First-principles data

According to DFT-r2SCAN, SrZnF4 (I41/a) has a calculated band-gap energy of 5.91 eV.
According to DFT-r2SCAN, AlNi₆W (#123) has a Fermi-level DOS including spin-orbit effects of 0.77 per eV per atom and a cohesion energy calculated with SO coupling of 5.05 eV/atom.
At the DFT-r2SCAN level, Ga₂₄AuB₇N₃₂ (#1) shows a bulk elastic modulus of 197 GPa.
According to DFT-r2SCAN, Be₂Li₃NaF₈ (#51) has a modulus of rigidity of 26 GPa and a Young's modulus of elasticity of 67 GPa.
At the DFT-r2SCAN level, Ca₂AsN₃ (#64) shows a convex hull distance ΔE_hull of 0.0 meV/atom, a cohesive energy Ec of 4.37 eV/atom and a crystallographic density Dx of 3.97 g cm⁻³.
According to r2SCAN, intrinsic part, bands filled at 300 K, AuGeTe (#29) has a r2SCAN SHC of 32 ħ/e S/cm and a σSH (r2SCAN, spin ∥ spin current) of 63 ħ/e S/cm.
At the r2SCAN+rVV10 shifted to the HSE06 gap level, BiRb (#14) shows a static index of refraction (electronic only) of 3.15, an optical permittivity ε_opt of 9.90, a RI at 589 nm of 3.40, a long-wavelength birefringence of 0.623, a birefringence at a wavelength of 589 nm of 0.906 and a direct absorption onset at α = 1 μm⁻¹ of 0.89 eV.
According to r2SCAN+rVV10, MgAgCsTe₂ (#119) has a modulus of rigidity of 13.5 GPa, a Young's modulus of elasticity of 34.3 GPa, a Poisson's ratio σ of 0.27, a crystallographic density Dx of 5.26 g cm⁻³, a B of 24.5 GPa and an elastic anisotropy index Aᵁ of 0.32.
At the r2SCAN shifted to the HSE06 gap level, BaRhH3 (C2221) shows a calculated onset–gap separation (E_onset − E_gap) of 0.01 eV and an ideal PCE at 0.5 μm absorber thickness (direct transitions only) of 32.5 %.
According to DFT-r2SCAN, Pu₂CaBa₃O₉ (#164) has a convex hull distance ΔE_hull of 17 meV/atom, a cohesive energy Ec of 5.86 eV/atom, a crystallographic density Dx of 7.30 g cm⁻³ and an energy of formation including the spin-orbit interaction of -3.229 eV/atom.
At the r2SCAN+rVV10 level, NpTlNa₂Cl₆ (#146) shows a magnetisation μ0M of 0.16 T.
At the DFT-HSE06 level, a (111̄) slab of AgK₂F₄ (#14) (terminated by KF over F, F, KF and 2 Ag, from the bulk band edges) shows a surface ionisation energy of 6.81 eV.
According to DFT-r2SCAN, Bi₂CuNi (#164) has an imaginary dielectric function ε2 (interband only) at 0.5 eV of 49, an imaginary dielectric function ε2 (interband only) at 0.75 eV of 62, an imaginary dielectric function ε2 (interband only) at 1 eV of 68, an imaginary dielectric function ε2 (interband only) at 1.25 eV of 46, an imaginary dielectric function ε2 (interband only) at 1.5 eV of 33 and an imaginary dielectric function ε2 (interband only) at 2 eV of 21.
At the DFT-r2SCAN level, Ti2NiIr (Fm-3m) shows a reflectance at a wavelength of 450 nm of 50 %, a reflectance at a wavelength of 550 nm of 45 %, a reflectance at a wavelength of 633 nm of 38 % and a reflectance at a wavelength of 650 nm of 38 %.
At the DFT-HSE06 level, LaTl₃O₆ (#206) shows a calculated minimum direct band gap of 1.34 eV.
According to r2SCAN+rVV10, UK₂GeTe₄ (#10) has a convex hull distance ΔE_hull of 38 meV/atom, a cohesive energy Ec of 3.65 eV/atom, a crystallographic density Dx of 5.39 g cm⁻³ and an energy of formation including the spin-orbit interaction of -0.905 eV/atom.